Computed values

r²SCAN+rVV10 run on thallium manganese hafnium selenide (Tl3Mn2HfSe6) (C2/m) finished: sizes of spin moments (with spin-orbit coupling, Mn) = 4.26 μB, net spin moment (with spin-orbit coupling) = 9.14 μB per formula unit
r2SCAN meta-GGA run on Ni-Rh-Ir compound Ni3RhIr (P-1) finished: sizes of spin moments (with spin-orbit coupling, Ni) = 0.87 μB, sizes of spin moments (with spin-orbit coupling, Rh) = 0.64 μB, sizes of spin moments (with spin-orbit coupling, Ir) = 0.52 μB, net spin moment (with spin-orbit coupling) = 3.55 μB per formula unit
r²SCAN+rVV10 run on francium silver neptunium selenide (FrAgNpSe3) (Cmcm) finished: sizes of spin moments (with spin-orbit coupling, Np) = 2.93 μB
r²SCAN+rVV10 run on sodium neptunium selenide (NaNpSe2) (R-3m) finished: sizes of spin moments (with spin-orbit coupling, Np) = 3.61 μB, net spin moment (with spin-orbit coupling) = 3.88 μB per formula unit